DFT-HSE06 predicts that As on N's site next to Mn on Ga's site in wurtzite GaN (P63mc) has a spin magnetic moment in the +2 charge state of 2 μ_B, a spin magnetic moment in the +1 charge state of 3 μ_B, a spin magnetic moment in the 0 charge state of 4 μ_B and a spin magnetic moment in the -1 charge state of 5 μ_B.

DFT-r2SCAN gives K2Na4Ge2O7 (P21) a hull distance of 2 meV/atom, a cohesive energy (E_coh) of 4.14 eV per atom and a density ρ of 3.13 g cm⁻³.

DFT-r2SCAN predicts that V₃Fe (Pm3̄n) has a maximum phonon frequency of 351 cm⁻¹, an average phonon frequency of 227 cm⁻¹, a Θ_D from the first moment of the phonon DOS of 435 K, a maximum phonon gap of 0 cm⁻¹, a zero-point energy (ZPE) of 42.2 meV/atom and a constant-volume specific heat capacity at 298 K of 0.431 J/g·K.

DFT-HSE06 gives the Nb–vacancy complex (Nb_Ti–v_O) in anatase TiO₂ (I4₁/amd) (remark: shallow levels aren't counted) an only stable defect charge of 3 e.

r2SCAN+U predicts that HgMnO₃ (P1̄) has a hole eff. mass (13° from c) of 3.4 mₑ, an effective mass of holes at 19° to the b-axis of 5.7 mₑ and a hole effective mass at 5° from the normal to the bc plane of 6.0 mₑ.

DFT-r2SCAN gives CsHf₃N₄ (P6₃/mmc) an atomic volume of 14 Å^3/atom.

r2SCAN+D3(BJ) gives t-Se (+3% uniaxial strain parallel to [0001]) a lowest zone-centre optic mode frequency (negative when imaginary) of 107.4 cm⁻¹, a mean κ_lat (T = 300 K) of 2.690 W m-1 K-1, a c-axis κ_lat at 300 K of 5.897 W m-1 K-1 and a mean phonon thermal conductivity κ_ph at 300 K, excluding phonon-isotope scattering of 2.747 W m-1 K-1. Experimentally, unstrained Se (A8, P3121) has a thermal conductivity of 4.52 W/(m K) (along c). Experimentally, unstrained Se (hexagonal, P3121) has a thermal conductivity of 2.1 W/(m K) (polycrystal, 298 K).

r2SCAN+rVV10 gives RbCuHfTe₃ (P2₁/m) a hull distance of 0.0 meV/atom, a cohesive energy (E_coh) of 4.10 eV per atom, a density ρ of 6.32 g cm⁻³ and a formation energy E_f calculated with spin–orbit coupling (SOC) of -0.898 eV per atom.